First-principles data

| crystal | symmetry | functional | remark | result |
|---|---|---|---|---|
| Cd3Zn3S2Te2Se2 | No. 6 | r2SCAN meta-GGA | - | volume of the conventional unit cell 317.0 Å³; number of formula units Z 1 |
| scheelite-type ErCrO4 | - | r2SCAN+U | - | volume of the conventional unit cell (24 atoms) 273.6 Å³ |
| RhF3 | No. 167 | r2SCAN+D3(BJ)-ATM | - | volume of the conventional unit cell (hexagonal axes) 278.2 Å³; number of atoms in the cell 24 |
| Mn2S3 | No. 167 | DFT (PBEsol) | not the ground state | volume of the conventional unit cell (hexagonal axes, Z = 6) 429.2 Å³ |
| Rb3LaY2Te6 | No. 12 | r2SCAN+rVV10 | - | volume of the conventional unit cell (Z = 2) 912.5 Å³ |
| Co6NiSn2Si2 | No. 156 | SevenNet-l3i5 (machine-learned potential) | - | volume of the conventional unit cell 143.3 Å³; number of atoms in the cell 11; volume per atom 13.03 Å³ |
| AlVO4 | No. 186 | DFT (PBE) | - | volume of the conventional unit cell (Z = 2) 257.7 Å³; volume per atom 21.47 Å³ |
| Pb3HfTi2O9 | No. 8 | DFT (PBEsol) | - | volume of the conventional unit cell 388.1 Å³; number of atoms in the cell 30 |
| HfTiW2C3 | No. 8 | r2SCAN meta-GGA | - | volume of the conventional unit cell (14 atoms) 167.7 Å³ |
| La7MnBr12 | No. 2 | r2SCAN+rVV10 | - | volume of the conventional unit cell 1422 Å³; number of atoms in the cell 40 |
| DyMn2O6 | No. 162 | r2SCAN meta-GGA | - | volume of the conventional unit cell (9 atoms) 98.93 Å³ |
| ScYAl2O6 | No. 164 | DFT (PBE) | - | volume of the conventional unit cell 113.1 Å³; number of atoms in the cell 10 |